vanadium arsenide (VAs) in No. 194 was studied in r²SCAN+rVV10, where its atomic volume equals 16 A^3/atom.
Within DFT (PBEsol), NaCa$_2$Cu$_3$Sb$_3$ in No. 187 is found to have an electrical resistivity at 300 K of 22 μΩ-cm.